Simulation summary

## trigonal Ba₂MnTcO₆ (space group P3̄m1)
r2SCAN+U results
volume of the unit cell: 267.8 Å³
number of formula units Z: 2
volume per atom: 13.39 Å³

## monoclinic Mg₃Si₂As₄ (space group C2/c)
r2SCAN meta-GGA results
volume of the unit cell (36 atoms): 736.6 Å³

## orthorhombic Na₅Te (space group Pmmn)
r2SCAN meta-GGA results
volume of the unit cell: 399.2 Å³
number of formula units Z: 2

## Fe2Ni5 (space group Immm)
DFT (PBE) results
volume of the unit cell: 156.1 Å³
number of formula units Z: 2

## orthorhombic KCuS (space group Pnma)
HSE06 hybrid DFT results
volume of the unit cell (Z = 4): 363.8 Å³

## tetragonal CaNi₂As₂ (space group I4/mmm)
DFT (PBE) results
volume of the unit cell (Z = 2): 168.1 Å³
volume per atom: 16.81 Å³

## monoclinic La₂LuAlO₆ (space group C2/m)
DFT (PBEsol) results
volume of the unit cell: 251.8 Å³
number of atoms in the cell: 20

## trigonal BiCoGaO₆ (space group P321)
r2SCAN+U+rVV10 results
volume of the unit cell: 281.1 Å³
number of atoms in the cell: 27
volume per atom: 10.41 Å³

## Mg3HgS3Se (space group Amm2)
DFT (PBEsol) results
volume of the unit cell: 385.7 Å³
number of formula units Z: 2
volume per atom: 24.11 Å³

## Ga2SeS (space group R3m)
PET-OMat-S+D3(BJ) (machine-learned potential) results
volume of the unit cell (hexagonal axes): 551.1 Å³
number of atoms in the cell: 24

## rhombohedral hexalithium uranate (Li₆UO₆) (space group R3̄m)
r2SCAN+SOC results
volume of the unit cell (hexagonal axes, 39 atoms): 444.8 Å³

## tetragonal Ba₂CoAuN (space group P4/mmm)
r2SCAN meta-GGA results
volume of the unit cell: 116.9 Å³
number of atoms in the cell: 5
volume per atom: 23.39 Å³

## wurtzite-derived Mg₂SbN₃
DFT-LDA results
volume of the unit cell: 313.6 Å³
number of formula units Z: 4
volume per atom: 13.07 Å³

## spinel HgAl₂S₄
PET-OMAD-S (machine-learned potential) results
volume of the unit cell (Z = 8): 1082 Å³

## monoclinic Sc₂ZrAs₂Se₂ (space group P2₁/m)
r2SCAN meta-GGA results
volume of the unit cell: 327.0 Å³
number of atoms in the cell: 14

## orthorhombic CdIn₂GeN₄ (space group Pmn2₁)
r2SCAN meta-GGA results
volume of the unit cell (16 atoms): 229.8 Å³